Calculated properties

Calculations on Mg4La4N4S3O (Cm) with GGA-PBEsol yield a volume of the conventional unit cell (Z = 2) of 596.5 Å³.
Calculations on Sn10Y11 (I4/mmm) with r²SCAN yield a volume of the conventional unit cell of 2318 Å³ and a number of formula units Z of 4.
With GGA-PBE, we obtain for Sn3Si5 (P3m1) a volume of the conventional unit cell of 204.5 Å³ and a number of formula units Z of 1.
With MACE-MPA-0 (machine-learned potential), we obtain for PbCaLi2Br6 (R3) a volume of the conventional unit cell (hexagonal axes, 30 atoms) of 890.3 Å³.
With r²SCAN, we obtain for Na2SO3 (sodium sulfite) (P-3) a volume of the conventional unit cell of 155.6 Å³ and a number of atoms in the cell of 12.
With GGA-PBEsol, we obtain for Pt6MnCd5 (Immm) a volume of the conventional unit cell (24 atoms) of 390.1 Å³.
With AM05, we obtain for Cs2AgVS4 (Fddd) a volume of the conventional unit cell (Z = 8) of 2014 Å³ and a volume per atom of 31.47 Å³.
Calculations on ZnMg2PbSeTe3 (Amm2) with r²SCAN yield a volume of the conventional unit cell (Z = 2) of 434.1 Å³ and a volume per atom of 27.13 Å³.
Calculations on Mg2ZnCoF8 (P-1) with r²SCAN yield a volume of the conventional unit cell (12 atoms) of 133.8 Å³.
Calculations on B2 uranium antimonide with HSE yield a volume of the conventional unit cell (Z = 1) of 53.02 Å³.
Calculations on MgPbZn2Se2S2 (Cm) with r²SCAN yield a volume of the conventional unit cell (Z = 2) of 371.6 Å³ and a volume per atom of 23.22 Å³.
Calculations on InZr3N (Cmcm) with GGA-PBEsol yield a volume of the conventional unit cell of 361.0 Å³ and a number of atoms in the cell of 20.
Calculations on Ti4NbC3N2 (I4/mmm) with r²SCAN yield a volume of the conventional unit cell (Z = 2) of 202.4 Å³ and a volume per atom of 10.12 Å³.
With r2SCAN+D3(BJ), we obtain for WS3 (tungsten trisulfide) (P4/ncc) a volume of the conventional unit cell (Z = 4) of 383.4 Å³.
Calculations on Fe4NbSc (F-43m) with vdW-DF-cx yield a volume of the conventional unit cell (Z = 4) of 314.5 Å³ and a volume per atom of 13.11 Å³.
Calculations on SnAuSb (F-43m) with PET-OMat-S (machine-learned potential) yield a volume of the conventional unit cell of 321.0 Å³ and a number of atoms in the cell of 12.
With r2SCAN+rVV10, we obtain for HgV2O6 (mercury(II) metavanadate) (Pbca) a volume of the conventional unit cell of 415.1 Å³ and a number of formula units Z of 4.
Calculations on MoCrO6 (P4mm) with SevenNet-l3i5 (machine-learned potential) yield a volume of the conventional unit cell (8 atoms) of 123.1 Å³.
With HSEsol, we obtain for Mo2ReTi5 (Pmm2) a volume of the conventional unit cell (Z = 1) of 125.6 Å³.
With r2SCANh, we obtain for LaGeS3 (P2_1/c) a volume of the conventional unit cell of 481.2 Å³, a number of formula units Z of 4 and a volume per atom of 24.06 Å³.
With HSE, we obtain for HfCuGa2 (Cmcm) a volume of the conventional unit cell (16 atoms) of 255.1 Å³.
Calculations on In4CuPd5 (P4/mmm) with r²SCAN yield a volume of the conventional unit cell of 165.7 Å³, a number of atoms in the cell of 10 and a volume per atom of 16.57 Å³.
With GGA-PBEsol, we obtain for Zr3HfSc (Cm) a volume of the conventional unit cell of 221.3 Å³ and a number of atoms in the cell of 10.
Calculations on LaFeSi2 (P21/m) with GGA-PBEsol yield a volume of the conventional unit cell (Z = 2) of 139.1 Å³.